First-principles data

IrPtCo6Si4 (Pm, no. 6) / MACE-MPA-0 (machine-learned potential) / G_Hill 83.11 GPa / Young's modulus (Voigt–Reuss–Hill average) 223.4 GPa / ω_max(Γ) of the simulation cell 387.8 cm⁻¹ / formation energy referenced to the Pmc21 phases of IrCo3Si2 and PtCo3Si2 0.942 meV per atom / Poisson's ratio (Hill) 0.344 / longitudinal sound velocity vl (polycrystalline) 5.877 km/s
SrLaN4 (C2, no. 5) / PET-OMAD-S (machine-learned potential) / G_Hill 26.68 GPa / Young's modulus (Voigt–Reuss–Hill average) 71.92 GPa / Poisson's ratio (Hill) 0.348 / longitudinal sound velocity vl (polycrystalline) 4.667 km/s / transverse acoustic velocity vT in polycrystalline form 2.255 km/s / θD from the mean sound velocity 306.6 K
MoPt6Ni5 (Immm, no. 71) / PET-OMat-S (machine-learned potential) / G_Hill 89.49 GPa / Young's modulus (Voigt–Reuss–Hill average) 236.6 GPa / Poisson's ratio (Hill) 0.322 / longitudinal sound velocity vl (polycrystalline) 4.639 km/s / transverse acoustic velocity vT in polycrystalline form 2.378 km/s / θD from the mean sound velocity 331.9 K
ScPd2Sb (I4/mmm) / PET-MAD-S 1.6 (machine-learned potential) / G_Hill 29.52 GPa / Young's modulus (Voigt–Reuss–Hill average) 81.43 GPa / stiffness matrix element C11 154.9 GPa / stiffness matrix element C12 68.84 GPa / stiffness matrix element C13 105.6 GPa / stiffness matrix element C33 157.5 GPa
LaSc2Ni (P4/mmm, no. 123) / PET-OMat-S (machine-learned potential) / G_Hill 23.79 GPa / Young's modulus (Voigt–Reuss–Hill average) 61.59 GPa / stiffness matrix element C11 98.71 GPa / stiffness matrix element C12 36.13 GPa / stiffness matrix element C13 36.00 GPa / stiffness matrix element C33 54.73 GPa
Mn8V3CrIr4 (Pm-3m) / PET-OMat-S (machine-learned potential) / G_Hill 61.83 GPa / Young's modulus (Voigt–Reuss–Hill average) 165.1 GPa / stiffness matrix element C11 204.3 GPa / stiffness matrix element C12 148.3 GPa / stiffness matrix element C44 104.3 GPa / Poisson's ratio (Hill) 0.335
LaTaN2O (P3221) / MACE-MPA-0 (machine-learned potential) / G_Hill 99.47 GPa / Young's modulus (Voigt–Reuss–Hill average) 256.3 GPa / ΔE relative to Fmmm -19.67 meV per atom / Poisson's ratio (Hill) 0.288 / longitudinal sound velocity vl (polycrystalline) 6.096 km/s / transverse acoustic velocity vT in polycrystalline form 3.325 km/s
Mg2RuIn (P6_3/mmc, no. 194) / MACE-MPA-0 (machine-learned potential) / G_Hill 26.29 GPa / Young's modulus (Voigt–Reuss–Hill average) 70.27 GPa / stiffness matrix element C11 130.7 GPa / stiffness matrix element C12 98.48 GPa / stiffness matrix element C13 21.34 GPa / stiffness matrix element C33 119.8 GPa
BeHg3Te4 (P-43m, no. 215) / DFT (r2SCAN) / G_Hill 17.72 GPa / Young's modulus (Voigt–Reuss–Hill average) 46.90 GPa / stiffness matrix element C11 58.84 GPa / stiffness matrix element C12 36.88 GPa / stiffness matrix element C44 24.43 GPa / Poisson's ratio (Hill) 0.323
ZrTaSi2 (Pmc2_1, no. 26) / PET-OMat-S (machine-learned potential) / G_Hill 100.5 GPa / Young's modulus (Voigt–Reuss–Hill average) 251.0 GPa / ω_max(Γ) of the simulation cell 421.4 cm⁻¹ / Poisson's ratio (Hill) 0.249 / longitudinal sound velocity vl (polycrystalline) 6.018 km/s / transverse acoustic velocity vT in polycrystalline form 3.478 km/s
KTiO3 (C2/m, no. 12) / DFT (PBEsol) / G_Hill 52.14 GPa / Young's modulus (Voigt–Reuss–Hill average) 135.2 GPa / ω_max(Γ) of the simulation cell 908.8 cm⁻¹ / Poisson's ratio (Hill) 0.296 / longitudinal sound velocity vl (polycrystalline) 6.997 km/s / transverse acoustic velocity vT in polycrystalline form 3.763 km/s
Zr2VAl3 (R-3m) / HSE12s (remark: doubtful) / G_Hill 96.71 GPa / Young's modulus (Voigt–Reuss–Hill average) 226.5 GPa / stiffness matrix element C11 234.5 GPa / stiffness matrix element C12 50.50 GPa / stiffness matrix element C13 55.10 GPa / stiffness matrix element C33 243.0 GPa
CaPd2As3P (Imm2, no. 44) / PET-MAD-S 1.6 (machine-learned potential) / G_Hill 15.92 GPa / Young's modulus (Voigt–Reuss–Hill average) 44.60 GPa / ω_max(Γ) of the simulation cell 397.9 cm⁻¹ / Poisson's ratio (Hill) 0.401 / longitudinal sound velocity vl (polycrystalline) 4.163 km/s / transverse acoustic velocity vT in polycrystalline form 1.694 km/s
Na2CdPbO4 (I-42m, no. 121) / SevenNet-0 (machine-learned potential) / G_Hill 13.32 GPa / Young's modulus (Voigt–Reuss–Hill average) 36.74 GPa / stiffness matrix element C11 61.75 GPa / stiffness matrix element C12 54.28 GPa / stiffness matrix element C13 41.90 GPa / stiffness matrix element C33 59.60 GPa
ordered LiSn0.5Ge0.5Te2 (Cm, no. 8) / SevenNet-0 (machine-learned potential) / G_Hill 6.58 GPa / Young's modulus (Voigt–Reuss–Hill average) 17.55 GPa / Poisson's ratio (Hill) 0.333 / longitudinal sound velocity vl (polycrystalline) 2.310 km/s / transverse acoustic velocity vT in polycrystalline form 1.156 km/s / θD from the mean sound velocity 124.0 K
ScBi2AsSe4Te2 (Cm, no. 8) / PET-OMAD-S+D3(BJ) (machine-learned potential) / G_Hill 26.40 GPa / Young's modulus (Voigt–Reuss–Hill average) 67.24 GPa / ω_max(Γ) of the simulation cell 246.7 cm⁻¹ / formation energy referenced to the Cm phases of ScAs3Se4Te2 and ScBi3Se4Te2 15.05 meV per atom / Poisson's ratio (Hill) 0.274
Rb2Ag2SnSe4 (C222, no. 21) / PET-MAD-S 1.6 (machine-learned potential) / G_Hill 5.95 GPa / Young's modulus (Voigt–Reuss–Hill average) 15.94 GPa / Poisson's ratio (Hill) 0.341 / longitudinal sound velocity vl (polycrystalline) 2.258 km/s / transverse acoustic velocity vT in polycrystalline form 1.110 km/s / θD from the mean sound velocity 117.6 K
Zn4InHg3Al4 (I4mm, no. 107) / DFT (PBEsol) / G_Hill 13.08 GPa / Young's modulus (Voigt–Reuss–Hill average) 36.82 GPa / formation energy referenced to the P4/nmm phases of ZnInAl and ZnHgAl 3.524 meV per atom / Poisson's ratio (Hill) 0.407 / longitudinal sound velocity vl (polycrystalline) 3.202 km/s / transverse acoustic velocity vT in polycrystalline form 1.268 km/s
TiVGe2Si2 (F222) / PET-MAD-S 1.6 (machine-learned potential) / G_Hill 109.5 GPa / Young's modulus (Voigt–Reuss–Hill average) 259.8 GPa / Poisson's ratio (Hill) 0.186 / longitudinal sound velocity vl (polycrystalline) 6.938 km/s / transverse acoustic velocity vT in polycrystalline form 4.309 km/s / θD from the mean sound velocity 585.6 K
ordered Cd0.25Hg0.75Se0.75Te0.25 (Cm, no. 8) / Stillinger-Weber (force field) / G_Hill 19.30 GPa / Young's modulus (Voigt–Reuss–Hill average) 51.19 GPa / ω_max(Γ) of the simulation cell 227.6 cm⁻¹ / Poisson's ratio (Hill) 0.326 / longitudinal sound velocity vl (polycrystalline) 3.135 km/s / transverse acoustic velocity vT in polycrystalline form 1.593 km/s
FrKAlAgCl6 (F-43m, no. 216) / PET-MAD-S 1.6 (machine-learned potential) / G_Hill 15.22 GPa / Young's modulus (Voigt–Reuss–Hill average) 39.40 GPa / stiffness matrix element C11 54.27 GPa / stiffness matrix element C12 20.84 GPa / stiffness matrix element C44 14.29 GPa / Poisson's ratio (Hill) 0.295
ordered Ta1.5Nb0.5HfC3 (P3m1, no. 156) / PET-OMAD-S (machine-learned potential) / G_Hill 165.6 GPa / Young's modulus (Voigt–Reuss–Hill average) 413.9 GPa / stiffness matrix element C11 485.5 GPa / stiffness matrix element C12 151.4 GPa / stiffness matrix element C13 191.7 GPa / stiffness matrix element C33 441.1 GPa
Gd3Co2Zn (P4/mmm, no. 123), on the lattice of Lu3Co2Zn / PET-OMat-S (machine-learned potential) / G_Hill 39.01 GPa / Young's modulus (Voigt–Reuss–Hill average) 103.2 GPa / stiffness matrix element C11 149.0 GPa / stiffness matrix element C12 72.92 GPa / stiffness matrix element C13 71.98 GPa / stiffness matrix element C33 144.9 GPa
Pd4Bi3 (I4/mmm, no. 139) / MACE-MPA-0 (machine-learned potential) / G_Hill 19.36 GPa / Young's modulus (Voigt–Reuss–Hill average) 54.29 GPa / stiffness matrix element C11 109.0 GPa / stiffness matrix element C12 86.00 GPa / stiffness matrix element C13 79.19 GPa / stiffness matrix element C33 128.3 GPa